DFT results

| Compound | Space group | Functional | dip position in the reflection spectrum [nm] | Minimum reflectance of the dip [%] |
|---|---|---|---|---|
| Fe3 Ti1 | #63 | r²SCAN | 520 | 51 |
| NbNi4Ag | F-43m | r²SCAN | 550 | 57 |
| Ta10Ga6N | P-31m | r²SCAN | 740 | 51 |
| Mg3NiPd2In3 | P-62m | r²SCAN | 470 | 56 |
| Mg1 Rh4 Sc5 | #123 | r²SCAN | 410 | 30 |
| As2 Ge1 La4 S1 | #10 | r2SCAN+rVV10 | 530 | 28 |
| As1 C1 Ta2 | #160 | r²SCAN | 640 | 44 |
| C1 La4 O3 | #65 | r²SCAN | 410 | 10 |